Calculated properties

Crystal & Space group & Functional & Remark & Result \\
\hline
Ru2ZnSn & P4/mmm & DFT-r2SCAN & - & unit-cell volume 59.78 Å³; number of formula units Z 1 \\
L12 FePd3 & - & PET-OMat-S (machine-learned potential) & - & volume of the conventional unit cell (Z = 1) 58.76 Å³ \\
RhAl7 & P4/mmm, no. 123 & DFT-HSE06 & - & volume of the unit cell (Z = 1) 122.2 Å³ \\
YScRh2 & P4/mmm, no. 123 & DFT-r2SCAN & - & volume of the unit cell 73.00 Å³; number of formula units Z 1 \\
fluorite-type lutetium dihydride & Fm-3m, no. 225 & DFT (LDA) & - & cell volume 119.3 Å³; number of atoms in the cell 12 \\
ZnRh2O4 & Fd-3m & DFT-r2SCAN & - & cell volume V (56 atoms) 621.4 Å³ \\
EuCa6 & R-3, no. 148 & PET-OMat-S (machine-learned potential) & - & conventional cell volume (hexagonal axes) 882.7 Å³; number of atoms in the cell 21 \\
ordered In0.5Ga0.5P & Pmn21, no. 31 & DFT-r2SCAN & - & volume of the unit cell (8 atoms) 182.9 Å³; volume per atom 22.86 Å³ \\
CaNi4GeP2 & P4/mmm, no. 123 & DFT (LDA) & - & unit cell volume (8 atoms) 105.4 Å³; volume per atom 13.18 Å³ \\
double perovskite MgSm2IrO6 & - & DFT-PBEsol & doubtful & unit cell volume 233.3 Å³; number of formula units Z 2; volume per atom 11.67 Å³ \\
Sr2PBr & R-3m, no. 166 & r2SCAN+rVV10 & - & cell volume (hexagonal axes) 376.0 Å³; number of formula units Z 3 \\
CsLaHf2S6 & C2/m, no. 12 & DFT-r2SCAN & - & unit cell volume (20 atoms) 666.0 Å³ \\
Eu4CmO(BO3)3 & Cm, no. 8 & DFT-r2SCAN & - & unit cell volume 508.3 Å³; number of atoms in the cell 36; volume per atom 14.12 Å³ \\
Ca2AsF & Pmmn, no. 59 & WC & - & conventional cell volume (Z = 2) 174.8 Å³ \\
HgSiSe & Pmn21, no. 31 & DFT (LDA) & - & volume of the unit cell 126.8 Å³; number of formula units Z 2 \\
NiTa2P3F3 & Cm, no. 8 & r2SCAN+rVV10 & - & unit-cell volume 289.6 Å³; number of atoms in the cell 18 \\
PbBiO(PO4) & C2/m, no. 12 & DFT-r2SCAN & - & conventional cell volume 459.5 Å³; number of atoms in the cell 32 \\
bcc vanadium & - & DFT-r2SCAN & - & unit cell volume 26.63 Å³; number of atoms in the cell 2 \\
KAt (potassium astatide) & Fm-3m, no. 225 & PET-MAD-S 1.6 (machine-learned potential) & - & cell volume V (8 atoms) 400.1 Å³ \\
TlBiSe2 (thallium bismuth selenide) & R3m, no. 160 & AM05+U & - & unit cell volume (hexagonal axes, Z = 3) 355.7 Å³ \\
Ag4S3O3 & P1, no. 1 & DFT-r2SCAN & - & unit cell volume (10 atoms) 167.8 Å³; volume per atom 16.78 Å³ \\
Ge2SnSiO8 & P1 & DFT-PBEsol & - & unit-cell volume 205.6 Å³; number of atoms in the cell 12 \\
CaMgGa2C6 & P6mm & DFT-r2SCAN & - & volume of the conventional unit cell 130.2 Å³; number of formula units Z 1 \\
Na3TlF6 & C2/m, no. 12 & DFT-r2SCAN & - & unit cell volume 310.2 Å³; number of atoms in the cell 20 \\
C6H9NO7S & P-1, no. 2 & r2SCAN+rVV10 & - & unit cell volume 483.4 Å³; number of atoms in the cell 48 \\
HfPtSi & F-43m, no. 216 & DFT-PBEsol & - & volume of the conventional unit cell 221.4 Å³; number of atoms in the cell 12 \\
alpha-tantalum & - & DFT-PBEsol & - & unit cell volume (2 atoms) 35.38 Å³ \\
Ca5Au3 & I4/mcm & DFT-r2SCAN & - & conventional cell volume (32 atoms) 887.7 Å³ \\
ZrCd3 & Pm-3m, no. 221 & DFT-PBE & - & cell volume V 86.44 Å³; number of atoms in the cell 4 \\
A15 trichromium silicide & - & revPBE+D3 & - & unit cell volume (Z = 2) 87.92 Å³ \\
SrMg5TeSe5 & P1 & PET-OMAD-S+D3(BJ) (machine-learned potential) & - & volume of the conventional unit cell (12 atoms) 260.7 Å³; volume per atom 21.73 Å³ \\
NaHfO(AsO4) & C2/c & DFT-r2SCAN & - & cell volume V (32 atoms) 428.2 Å³; volume per atom 13.38 Å³ \\